First-principles data

* Ti2SSe2Te (P3m1): rVV10 volume of the conventional unit cell 140.9 Å³, number of formula units Z 1
* ZnPtSe2 (P-3m1): SevenNet-0 (machine-learned potential) volume of the conventional unit cell (Z = 1) 77.39 Å³
* MnFe4Co2Al (Pmma): r²SCAN volume of the conventional unit cell (16 atoms) 190.7 Å³
* AuIn3Sb2Te2 (P-4m2): SevenNet-0 (machine-learned potential) volume of the conventional unit cell 286.5 Å³, number of formula units Z 1, volume per atom 35.82 Å³
* CuIn4 (I4/mmm): SevenNet-l3i5 (machine-learned potential) volume of the conventional unit cell 238.3 Å³, number of formula units Z 2
* IrV7O16 (Imm2): r²SCAN volume of the conventional unit cell 482.4 Å³, number of atoms in the cell 48, volume per atom 10.05 Å³
* phase A (Mg7Si2O8(OH)6): r²SCAN volume of the conventional unit cell 508.7 Å³, number of atoms in the cell 58, volume per atom 8.770 Å³
* YTaGe (P4/nmm): AM05 volume of the conventional unit cell 123.2 Å³, number of formula units Z 2